monoclinic SrCoSb2 (space group P2_1/m, monoclinic) by r²SCAN+rVV10 -> distance to the convex hull 102 meV/atom, E_coh 3.66 eV atom⁻¹, electronic DOS g(EF) 0.35 per eV per atom, bare electronic specific heat coefficient γ 3.32 mJ/(mol K²), density ρ 6.28 g/cm3, spin-orbit-corrected formation energy per atom -0.530 eV atom⁻¹
cubic Y2PtAu (space group Fm-3m, cubic) by DFT-PBEsol -> frequency of the lowest Γ-point optical mode (negative values denote imaginary frequencies) 43.77 cm⁻¹, linear CTE α_avg (300 K) 13.93 10⁻⁶/K, Gruneisen gamma at room temperature 2.366, CP(T = 300 K) 102.48 J/(mol K), entropy at 298.15 K 199.60 J/(mol K)
tetragonal Nb2S (space group P4/nmm, tetragonal) by PBEsol+DMFT -> electronic heat capacity coefficient 5.913 mJ/(mol K²)
orthorhombic Rh3Co4 (space group Imm2, orthorhombic) by PBEsol+DMFT -> electronic heat capacity coefficient 68.614 mJ/(mol K²)
Pb-alloyed Cu2Sb (Pb site fraction 2/8 on the Sb sublattice) by DFT-r2SCAN -> relative volume of formation -9.67 %, formation enthalpy 0.0617 eV/atom, energy relative to competing phases 0.062 eV/atom
Zr6Pt7Al16 (space group Fm-3m) by DFT-r2SCAN -> distance to the convex hull 0.0 meV/atom, E_coh 5.53 eV atom⁻¹, electronic DOS g(EF) 0.33 per eV per atom, bare electronic specific heat coefficient γ 22.6 mJ/(mol K²), density ρ 8.26 g/cm3, spin-orbit-corrected formation energy per atom -0.998 eV atom⁻¹
Ba3Ni4In4 (space group I-43m) by DFT-r2SCAN -> distance to the convex hull 114 meV/atom, E_coh 3.39 eV atom⁻¹, electronic DOS g(EF) 0.65 per eV per atom, bare electronic specific heat coefficient γ 16.9 mJ/(mol K²), density ρ 6.89 g/cm3
orthorhombic PdPtS4 (space group Fdd2, orthorhombic) by PBEsol+DMFT -> electronic heat capacity coefficient 8.076 mJ/(mol K²)
hexagonal zinc monoxide (ZnO) (space group P6_3mc, hexagonal) by r²SCAN, quasi-harmonic to first order, at constant pressure, with the electrons' part, if any -> r2SCAN isobaric heat capacity at room temperature 40.2 J/(mol K) [observed: ZnO (zincite, P63mc): heat capacity = 40.25 J/(mol K) (298 K)]
monoclinic HfTi2Te4 (space group C2/m, monoclinic) by r²SCAN+rVV10 -> distance to the convex hull 27 meV/atom, E_coh 4.66 eV atom⁻¹, electronic DOS g(EF) 0.40 per eV per atom, bare electronic specific heat coefficient γ 6.58 mJ/(mol K²), density ρ 7.31 g/cm3, spin-orbit-corrected formation energy per atom -0.860 eV atom⁻¹
cubic ScMgCu4 (space group F-43m, cubic) by DFT-r2SCAN -> distance to the convex hull 0.0 meV/atom, E_coh 3.78 eV atom⁻¹, electronic DOS g(EF) 0.45 per eV per atom, bare electronic specific heat coefficient γ 6.36 mJ/(mol K²), density ρ 6.26 g/cm3
tetragonal TaAu5 (space group P4/mmm, tetragonal) by DFT-r2SCAN -> distance to the convex hull 4 meV/atom, E_coh 4.23 eV atom⁻¹, electronic DOS g(EF) 0.45 per eV per atom, bare electronic specific heat coefficient γ 6.36 mJ/(mol K²), density ρ 18.45 g/cm3, spin-orbit-corrected formation energy per atom -0.058 eV atom⁻¹